Computed values

Q: What does r²SCAN+rVV10 give for ZnCaBa [P4/nmm]?
A: The maximum ρλ over the transport axes is 32.9 ×10⁻¹⁶ Ω m² and the transport spin polarisation is -6 %.

Task: estimate the r²SCAN result for Ti2CdC [P63/mmc].
Answer: maximum ρλ over the transport axes 68.4 ×10⁻¹⁶ Ω m²

Q: What does r²SCAN give for GaSr2Si3 [Fmmm]?
A: The maximum ρλ over the transport axes is 32.9 ×10⁻¹⁶ Ω m².

Task: estimate the r²SCAN result for RuMg2Si [P6_3/mmc].
Answer: maximum ρλ over the transport axes 18.1 ×10⁻¹⁶ Ω m²

Q: What does r²SCAN give for PtRuCa2N [P4/mmm]?
A: The maximum ρλ over the transport axes is 12.6 ×10⁻¹⁶ Ω m².

Q: What does r²SCAN give for Pt2MgBa2 [Ibam]?
A: The maximum ρλ over the transport axes is 82.1 ×10⁻¹⁶ Ω m².

Task: estimate the r²SCAN result for IrNiSrAs2 [I-4m2].
Answer: maximum ρλ over the transport axes 16.1 ×10⁻¹⁶ Ω m² and transport spin polarisation 11 %

Q: What does r²SCAN give for InPt4B [C2/c]?
A: The maximum ρλ over the transport axes is 14.2 ×10⁻¹⁶ Ω m².

Task: estimate the r²SCAN result for Au4CaBa3 [P4/mmm].
Answer: maximum ρλ over the transport axes 17.1 ×10⁻¹⁶ Ω m²

Task: estimate the r²SCAN result for Ba2GdO4 [I4/mmm].
Answer: maximum ρλ over the transport axes 40.4 ×10⁻¹⁶ Ω m² and transport spin polarisation 100 %

Task: estimate the r²SCAN result for Ga3NiMg3 [C2/m].
Answer: maximum ρλ over the transport axes 19.6 ×10⁻¹⁶ Ω m²

Q: What does r²SCAN give for AgBa2Ge [P2_1/m]?
A: The maximum ρλ over the transport axes is 62.7 ×10⁻¹⁶ Ω m².

Task: estimate the r²SCAN result for PtScGe [Pnma].
Answer: maximum ρλ over the transport axes 29.3 ×10⁻¹⁶ Ω m²

Task: estimate the r²SCAN result for ZnRuLa3 [P-1].
Answer: maximum ρλ over the transport axes 33.3 ×10⁻¹⁶ Ω m²

Q: What does r²SCAN+rVV10 give for Bi2La4Sb [I-42d]?
A: The maximum ρλ over the transport axes is 47.9 ×10⁻¹⁶ Ω m² and the transport spin polarisation is 12 %.

Q: What does r²SCAN give for Ga5Ir2Sr5 [C2/m]?
A: The maximum ρλ over the transport axes is 46.7 ×10⁻¹⁶ Ω m².